Calculated properties

Within r²SCAN, tetragonal AlCuP4 in No. 76 is found to have a calculated band gap of 1.1 eV.

antifluorite K2Te (uniaxial ε_[001] = +2%, ε⊥ = 0) was studied in r²SCAN, where its energy relative to the unstrained cell equals 1.256 meV/atom and its uniaxial stress, positive in tension equals 0.473 GPa.

Within r²SCAN, tetragonal Al2Au2Dy in No. 129 is found to have a volume of 19 Å³ per atom.

Ti4MnSi3 in I4/mcm (double counting: fixed, kelvin: 600) was studied in PBEsol+DMFT at 600 K with a fixed double counting, paramagnetic, where its paramagnet's gap by DMFT equals 0.0 eV, its mass enhancement by DMFT equals 1.7, its electronic heat capacity coefficient γ by DMFT, per formula unit equals 32.9 mJ/(mol K²), its paramagnet's largest lasting local moment along one axis by DMFT equals 1.4 μB and its largest instantaneous local moment along one axis by DMFT equals 2.40 μB.

Within PBE, tetragonal AlAgI4 in No. 82 is found to have a volume of 45 Å³ per atom.

Neutral copper in an interstitial position (Cu_i) in triclinic Ga7P4As2Sb in No. 1 (28-atom supercell) was studied in PBEsol, where its calculated widest gap near the Fermi level equals 0.270 eV and its calculated gap between filled and empty levels equals 0.000 eV.

Within r2SCAN, of the electrons alone, ThCu2P2 in P-3m1 is found to have a refractive index of 4.568 and a birefringence of 0.311.

Within r2SCAN+rVV10, trigonal Mn2I3Br in No. 156 (remark: the magnetic order is undecided) is found to have a magnetic moment of 0.0 μB per atom.

a crystal of SnS grown at anion share 1 and a temperature of 300 °C, with thallium doping of 10^18.75 per cm³ was studied in HSE (33% exact exchange) defect energies in mass action, where its log10 of the holes per cm³ equals 18.75, its log10 of the compensating charge per cm³ equals 13.49, its log10 of the solubility per cm³ equals 18.93 and its supersaturation equals -0.0407 eV.

PbCl2-type BaCl2 was studied in r2SCAN+rVV10, where its static dielectric constant equals 9. When BaCl2 (Pnma) is measured, the static permittivity is 11 (anhydrous).

Within r²SCAN, orthorhombic NiNaCsP2 in No. 63 is found to have a volume of 24 Å³ per atom.

Within SevenNet-l3i5+D3(BJ) (machine-learned potential), a sheet of HfSSe in C2/m (2 layers) is found to have a cleavage energy of 0.4 J/m².

BiIr2SbS2 in P21 was studied in r2SCAN with spin-orbit coupling, where its spin splitting at the valence edge in r2SCAN equals 294 meV, its Rashba coefficient of the valence edge in r2SCAN equals 1.70 eV Å, its share of the valence edge's spins on one axis in r2SCAN equals 98 %, its spin splitting at the conduction edge in r2SCAN equals 21 meV and its Rashba coefficient of the conduction edge in r2SCAN equals 0.37 eV Å.

Within r2SCAN+rVV10, Cs3Sb2I9 in P-3m1 is found to have a hole mass in the heaviest direction of 1.51 mₑ, a holes' distance to the next band at their edge of 0.73 eV, an electrons' least distance to the next band, among the states near their edge of 0.67 eV, a holes' least distance to the next band, among the states near their edge of 0.49 eV, a distance from the electrons' edge to the other spin's of 0.00 eV and a distance from the holes' edge to the other spin's of 0.00 eV.

(NH4)2NaVF6 in Fm-3m was studied in r²SCAN, where its density equals 2.54 g/cm³, its energy above competing phases equals 8 meV/atom and its cohesive energy equals 3.89 eV/atom.

cubic GaAs (P = 6 GPa) was studied in PBE, where its electron effective mass equals 0.04 electron masses. In experiments on GaAs (F-43m) at ambient pressure, the electron mass is 0.068 m_e (Γ valley).

Within r2SCAN+rVV10, monoclinic CsHSO4 in No. 4 is found to have a magnetic moment of 0.0 μB per atom.

RbGeI3 in Pna21 was studied in r2SCAN+rVV10, where its density equals 4.40 g/cm³, its energy above competing phases equals 9 meV/atom and its cohesive energy equals 2.73 eV/atom.

A sheet of orthorhombic ReMoSe4 in No. 51 (1 ML) was studied in PBE, where its work function equals 4.3 eV.

trigonal Zn4V2O in No. 164 was studied in r²SCAN, where its formation energy equals -0.7 eV per atom.

tetragonal Fe3TaSb2 in No. 115 was studied in r²SCAN, where its largest atomic moment equals 3.07 μB, its magnetisation equals 0.00 T, its size of the spin polarisation at Fermi level equals 0.0 % and its lead of parallel spins over the best other order equals -32.6 meV per magnetic atom.

Within LDA, cubic SrF2 in No. 225 is found to have a Poisson's ratio (Hill average) of 0.307, a longitudinal speed of sound in a polycrystal of 5.439 km/s, a transverse speed of sound in a polycrystal of 2.871 km/s and an elastic Debye temperature of 386.3 K. When it is measured, the Poisson's ratio is 0.29 (cubic, polycrystal, 293 K), the longitudinal speed of sound is 5.249 km/s (fluorite, 298 K, Hill average of single-crystal constants, ultrasonic pulse), the transverse speed of sound is 2.84 km/s (fluorite, polycrystal) and the Debye temperature is 380 K.

Within PBEsol, cubic HgZn3S4 in No. 215 is found to have a shear modulus (Hill average) of 27.51 GPa, a Young's modulus (Hill average) of 73.43 GPa, a highest zone-centre vibration of the computed cell of 315.0 cm⁻¹, an energy of mixing from ZnS and HgS in the F-43m structure of 16.77 meV/atom, a Poisson's ratio (Hill average) of 0.335 and a longitudinal speed of sound in a polycrystal of 4.582 km/s.

Within PBE+D3(BJ), a sheet of SnS2 (bilayer, parallel stacking, S over S) is found to have a binding energy of the two layers of 0.188 J/m².

Within r²SCAN, Si: the Si(001) surface with 2 Ge and 3 H added, structure 1ad580 is found to have an energy from the start of -0.15 eV.

Within PBE, monoclinic HfSbNS in No. 11 is found to have a calculated least direct gap of 0.51 eV.

rhombohedral PtIBr in No. 148 was studied in r2SCAN+D4, where its density equals 7.26 g/cm³ and its energy above competing phases equals 32 meV/atom.

Within r2SCAN+U, cubic Mn4Mg3CaO12 in No. 204 is found to have a bulk modulus of 212 GPa.

ScTaO4 in Cmmm was studied in PBE, where its highest zone-centre vibration of the computed cell equals 791.5 cm⁻¹.

Within HSE06, La4O4TeSe in P4/mmm is found to have a calculated band gap of 2.8 eV.

Within PBE+D3(BJ), a sheet of InTe (parallel-stacked bilayer with Te in the hollow position) (remark: doubtful) is found to have an electron affinity of 4.0 eV.

orthorhombic HgYCsF6 in No. 47 was studied in r²SCAN, where its calculated band gap equals 2.8 eV.